First-principles data

At the r2SCAN+D4 level, rhombohedral HgHfN2 (space group R-3m, rhombohedral) shows a cell volume V (hexagonal axes, 12 atoms) of 178.7 Å³. According to DFT-PBE, rhombohedral HgZnSn2O6 (space group R3, rhombohedral) has a unit cell volume (hexagonal axes, 30 atoms) of 388.4 Å³ and a volume per atom of 12.95 Å³. According to DFT-PBEsol, orthorhombic Mn8GaGe3 (space group Amm2, orthorhombic) has a cell volume V of 301.7 Å³, a number of atoms in the cell of 24 and a volume per atom of 12.57 Å³. According to DFT-PBEsol, tetragonal PtLi8 (space group I4/mmm, tetragonal) has a volume of the unit cell of 299.1 Å³ and a number of formula units Z of 2. According to DFT (LDA), tetragonal CdHgO2 (space group P4/mmm, tetragonal) has a unit cell volume of 52.46 Å³ and a number of formula units Z of 1. At the PET-MAD-S 1.6 (machine-learned potential) level, orthorhombic Ag6ZnSn (space group Pmm2, orthorhombic) shows a unit-cell volume (Z = 1) of 141.5 Å³. According to DFT-HSE06, rhombohedral YZrP2 (space group R-3m, rhombohedral) has a unit cell volume (hexagonal axes) of 241.8 Å³ and a number of formula units Z of 3. At the DFT-r2SCAN level, tetragonal CuAuSn (space group I4/mmm, tetragonal) shows a volume of the unit cell (Z = 4) of 217.1 Å³. According to PET-OMat-S (machine-learned potential), La3Ga6SiGe5 (space group R3) has a unit-cell volume (hexagonal axes, 45 atoms) of 1041 Å³. According to DFT-PBEsol, monoclinic Hf2V3Mo2 (space group C2/m, monoclinic) has a unit cell volume of 219.6 Å³ and a number of formula units Z of 2. According to DFT (LDA), ZrSi2 (space group Cmcm) has a unit-cell volume of 192.1 Å³, a number of atoms in the cell of 12 and a volume per atom of 16.01 Å³. At the DFT-r2SCAN level, SrEr3Ir7Si7 (space group P4/nmm) shows a unit-cell volume of 630.0 Å³, a number of formula units Z of 2 and a volume per atom of 17.50 Å³. At the Stillinger-Weber (force field) level, monoclinic CdHgZnTe3 (space group Cm, monoclinic) shows a volume of the conventional unit cell of 382.8 Å³ and a number of atoms in the cell of 12. At the DFT-PBEsol level, tetragonal TaNbRu2 (space group P4/mmm, tetragonal) shows a volume of the conventional unit cell of 61.79 Å³, a number of atoms in the cell of 4 and a volume per atom of 15.45 Å³. At the DFT-r2SCAN level, Na14Mg2O9 (space group P-3) shows a cell volume V of 345.8 Å³ and a number of atoms in the cell of 25. At the PET-MAD-S 1.6 (machine-learned potential) level, cubic Cu2P (space group Fm-3m, cubic) shows a cell volume V (12 atoms) of 161.8 Å³ and a volume per atom of 13.48 Å³. At the DFT-r2SCAN level, ZrCdGa2 (space group P4/mmm) shows a conventional cell volume (4 atoms) of 72.92 Å³. According to vdW-DF2, L12 Cu3Au (space group Pm-3m, cubic) has a unit-cell volume (Z = 1) of 60.40 Å³ and a volume per atom of 15.10 Å³. According to DFT-r2SCAN, hexagonal LiZrPd2 (space group P6_3/mmc, hexagonal) has a volume of the unit cell of 132.9 Å³ and a number of atoms in the cell of 8. According to DFT-r2SCAN, tetragonal Hf2Pt2InSb (space group I-42d, tetragonal) has a cell volume V of 510.0 Å³, a number of formula units Z of 4 and a volume per atom of 21.25 Å³. According to DFT-r2SCAN, monoclinic tin tungstate (space group C2, monoclinic) has a volume of the conventional unit cell of 188.3 Å³ and a number of atoms in the cell of 12. At the r2SCAN+rVV10 level, rhombohedral Na4LaY3Te8 (space group R-3m, rhombohedral) shows a unit cell volume (hexagonal axes, Z = 3) of 1532 Å³ and a volume per atom of 31.91 Å³. At the DFT-PBEsol level, orthorhombic HfReB2 (space group Amm2, orthorhombic) shows a unit cell volume of 87.58 Å³ and a number of formula units Z of 2. At the DFT-r2SCAN level, tetragonal Dy2Re3Si5 (space group P4/mnc, tetragonal) shows a unit cell volume of 658.8 Å³ and a number of formula units Z of 4.